DFT results

[r2SCAN+U] F7 Mo1 Sr1 (P21, No. 4): mean spins with what they induce (Mo) = 1 μB
[DFT (r2SCAN)] AgPdInF6 (P42nm): mean spins with what they induce (Pd) = 2 μB
[r2SCAN+U] Ag1 Co1 O8 S2 (P-1, No. 2): mean spins with what they induce (Co) = 4 μB
[DFT (r2SCAN)] Cu2 Hf1 Mn1 S4 (I-42m, No. 121): mean spins with what they induce (Mn) = 5 μB
[DFT (r2SCAN)] Cu2As2O7 (C2/c): mean spins with what they induce (Cu) = 1 μB
[DFT (r2SCAN)] Cl6 Li1 Na1 Re1 (P-31c, No. 163): mean spins with what they induce (Re) = 3 μB
[DFT (r2SCAN)] Cr2 Fe1 O4 (Cmcm, No. 63): mean spins with what they induce (Fe) = 3.99 μB, mean spins with what they induce (Cr) = 2.92 μB
[r2SCAN+U] Na3NiSiO4(CO3) (P21/m): mean spins with what they induce (Ni) = 1 μB
[DFT (r2SCAN)] Ag3 F6 Pd1 (P21/c, No. 14): mean spins with what they induce (Pd) = 1 μB
[r2SCAN+rVV10] Cl4 Cs2 I2 Re1 (I4/mmm, No. 139): mean spins with what they induce (Re) = 3 μB
[DFT (r2SCAN)] Br18 C1 Cs2 Y7 (R-3, No. 148): mean spins with what they induce (C) = 0.04 μB
[DFT (r2SCAN)] CaNbF6 (P-1): mean spins with what they induce (Nb) = 1 μB